{"formula": "CaAg2Sb2", "sg": "Cmcm", "xc": "r²SCAN", "width of hyperbolic range [eV]": 0.00, "mean interband ε2 from 800 to 2500 nm": 22}
{"formula": "triclinic tin(IV) iodate", "sg": "P-1", "case": "substitutional gallium on the tin site, atomic chemical potentials pinned by the products of host decomposition", "xc": "r2SCAN+rVV10 with HSE06 band edges", "formation energy with Fermi level at valence band top (charge +2) [eV]": 0.86, "formation energy with Fermi level at valence band top (charge 0) [eV]": 1.46, "formation energy with Fermi level at valence band top (charge -1) [eV]": 2.25}
{"formula": "MgAu2AgAl2", "sg": "P-3m1", "case": "(11-20) surface, 9.0 Å film", "xc": "HSE12", "work function [eV]": 4.63}
{"formula": "cubic Ba2MgPoO6", "sg": "Fm-3m", "xc": "r²SCAN", "nearest neighbours (Po–O) [Å]": 2.04, "nearest neighbours (Mg–O) [Å]": 2.11, "nearest neighbours (Ba–O) [Å]": 2.93}
{"formula": "cubic TaMnFeGe", "sg": "F-43m", "xc": "r2SCAN+SOC", "remark": "The undoped crystal's own electrons and holes change the coefficient by 10 μV/K or more up to 10¹⁸ per cm³ at 600 K and up to 10¹⁹ at 900 K, and the second set's often at heavier doping and lower temperature too. Those values hang on the gap, and on giving electrons and holes the same relaxation time. HSE06 gives these bands a gap of 1.21 eV", "undoped Seebeck coefficient (300 K) [μV/K]": -95, "undoped Seebeck coefficient (600 K) [μV/K]": 192, "undoped Seebeck coefficient (900 K) [μV/K]": 198}
{"formula": "IrF4", "sg": "Fdd2", "case": "at 5 GPa", "xc": "HSE", "largest spin moment on one atom [μB]": 0.736}
{"formula": "tetragonal Li2SrSnS4", "sg": "I-42m", "xc": "r²SCAN", "shear modulus [GPa]": 21.8, "Young's modulus [GPa]": 55.7, "Poisson ratio": 0.28, "density [g/cm³]": 3.23, "hydrostatic bulk modulus [GPa]": 39.8, "universal anisotropy index": 0.40, "experimental value": "density 3.296 g/cm³ (tetragonal, calculated from X-ray cell)"}
{"formula": "CaLa4Cu6S10", "sg": "P-1", "xc": "r2SCAN+SOC", "undoped conductivity over relaxation time (best conducting, 900 K) [×10¹⁸ per Ω m s]": 0.00014, "undoped conductivity over relaxation time (second, 900 K) [×10¹⁸ per Ω m s]": 0.00013, "undoped conductivity over relaxation time (third, 900 K) [×10¹⁸ per Ω m s]": 0.00011}
{"formula": "monoclinic Sr2CaWO6", "sg": "P2_1/c", "case": "substitutional nitrogen on the oxygen site, 4e Wyckoff site, (x, y, z) = (0.27, 0.73, 0.45)", "xc": "DD-RSH-CAM", "remark": "further charges may be stable", "transition level above valence band (+3/+2) [eV]": 1.80, "transition level below conduction band (+3/+2) [eV]": 4.20, "transition level above valence band (+2/-1) [eV]": 3.08, "transition level below conduction band (+2/-1) [eV]": 2.92}
{"formula": "trigonal ordered Mg0.5Zn0.5O", "sg": "P3m1", "xc": "r²SCAN", "largest Pockels coefficient [pm/V]": 4.16, "largest n3r [pm/V]": 26.2, "largest n3r over the permittivity along the field [pm/V]": 3.48}
{"formula": "trigonal KCdAsBr6", "sg": "P312", "xc": "r2SCAN+rVV10", "field gradient Vzz (K) [×10²¹ V/m²]": -0.54, "field gradient's asymmetry (K)": 0.00, "quadrupole coupling size (K) [MHz]": 0.784, "highest NQR line (K) [MHz]": 0.392, "field gradient Vzz (Cd) [×10²¹ V/m²]": 0.61, "field gradient's asymmetry (Cd)": 0.00}
{"formula": "trigonal Cd3HgZn2Se6", "sg": "P3m1", "xc": "r²SCAN", "lowest optical phonon at the zone centre (negative if imaginary) [cm⁻¹]": 19.65, "mean lattice thermal conductivity at 300 K [W/(m K)]": 1.860, "lattice thermal conductivity across the c axis at 300 K [W/(m K)]": 2.216, "mean lattice thermal conductivity at 300 K with a single isotope of each element [W/(m K)]": 1.883}
{"formula": "BC8 silicon", "case": "chromium at a substitutional site, 1 out of 64", "xc": "PET-OMat-S (machine-learned potential)", "substitution energy [eV]": 1.52}
{"formula": "tetragonal VMoPt2", "sg": "P4/mmm", "xc": "r²SCAN", "nearest neighbours (Pt–Pt) [Å]": 2.70, "nearest neighbours (V–Mo) [Å]": 2.70}
{"formula": "tetragonal ordered AgGa0.5Al0.5Te2", "sg": "I-4", "xc": "r²SCAN", "formation energy [eV per atom]": -0.39}
{"formula": "NiCu3", "sg": "Pm-3m", "xc": "MACE-MPA-0 (machine-learned potential)", "lowest optical phonon at the zone centre (negative if imaginary) [cm⁻¹]": 165.6}
{"formula": "tetragonal MgLiCuSnS4", "sg": "I-4", "xc": "MACE-MPA-0 (machine-learned potential)", "formation energy [eV per atom]": -0.83}
{"formula": "LaNiB3O7", "sg": "Cmme", "case": "at 300 K", "xc": "r2SCAN+U", "frequency below which heat is carried in 100 nm grains (50%) [cm-1]": 161, "frequency below which heat is carried in 100 nm grains (90%) [cm-1]": 552}
{"formula": "orthorhombic TiTa2W3", "sg": "Cmm2", "xc": "r²SCAN", "lattice constant a [Å]": 3.192, "lattice constant b [Å]": 4.566, "lattice constant c [Å]": 13.73, "density [g/cm³]": 15.96, "mean distance to the nearest neighbour [Å]": 2.741}
{"formula": "triclinic C19H17NO2", "sg": "P-1", "xc": "HSE", "calculated least direct gap [eV]": 4.61, "calculated band gap with spin-orbit coupling [eV]": 4.61}
{"formula": "TaW2Mo2Si10", "sg": "I4/mmm", "xc": "GGA-PBEsol", "density of states within about 0.4 eV of the Fermi level [states/eV per atom]": 0.174}
{"formula": "ScVO2Cl2", "sg": "Pmm2", "xc": "HSE", "calculated band gap [eV]": 2.84}
{"formula": "monoclinic Tl3Ba2UTe6", "sg": "C2/m", "xc": "r2SCAN+rVV10", "sizes of spin moments (with spin-orbit coupling, U) [μB]": 1.56}
{"formula": "TiO2(B)", "sg": "C2/m", "case": "N on O's site, site 4i at 0.26 0 0.15", "xc": "r2SCAN with HSE06 band edges", "zero phonon line (electron capture at charge 0) [eV]": 2.85, "relaxation energy (electron capture at charge 0) [eV]": 1.06, "mean phonon energy (electron capture at charge 0) [meV]": 69, "lower bound on the Huang Rhys factor (electron capture at charge 0)": 15.3, "emission peak if radiative (electron capture at charge 0) [eV]": 1.79}
{"formula": "trigonal TiMoTe3F", "sg": "P3m1", "xc": "r2SCAN+rVV10", "electron mass (in the ab plane) [m_e]": 0.96}
{"formula": "Sc6Ag5In", "sg": "Cmmm", "xc": "r²SCAN", "resistivity times mean free path along worst axis [×10⁻¹⁶ Ω m²]": 17.0}
{"formula": "rhombohedral Ca2Ag17", "sg": "R-3m", "xc": "r²SCAN", "unscreened plasma energy of free electrons [eV]": 5.93, "least unscreened plasma energy over polarisations [eV]": 5.62, "lowest plasmon [eV]": 3.40, "width of clear window above plasmon [eV]": 0.00, "plasmonic quality −ε1/ε2 at 633 nm": 4.3, "sunlight absorbed by an opaque piece [%]": 13}
{"formula": "tetragonal CaRuIrP2", "sg": "I-4m2", "xc": "r²SCAN", "field gradient Vzz (Ca) [×10²¹ V/m²]": -1.15, "field gradient's asymmetry (Ca)": 0.00, "quadrupole coupling size (Ca) [MHz]": 1.14, "highest NQR line (Ca) [MHz]": 0.244, "field gradient's asymmetry (Ru)": 0.00}
{"formula": "ScFeRhIr", "sg": "F-43m", "xc": "r²SCAN", "permittivity at 633 nm (ε1)": -0.69, "permittivity at 633 nm (ε2)": 24}
{"formula": "orthorhombic Ba4AgAuO6", "sg": "Cmcm", "case": "barium on the gold site", "xc": "r2SCAN with HSE06 band edges", "remark": "further charges may be stable", "unpaired electrons (charge 0)": 1, "unpaired electrons (charge -1)": 0.00}
{"formula": "monoclinic Y4Co2Pd", "sg": "Cm", "xc": "r²SCAN", "nearest neighbours (Co–Co) [Å]": 2.30, "nearest neighbours (Y–Co) [Å]": 2.74, "nearest neighbours (Co–Pd) [Å]": 2.82, "nearest neighbours (Y–Pd) [Å]": 2.83}
{"formula": "CaLa2YIr", "sg": "P4/mmm", "xc": "r²SCAN", "electrons per atom (filled shells, Ir 5d)": 8.0, "band centre from the Fermi level (filled shells, Ir 5d) [eV]": -3.23}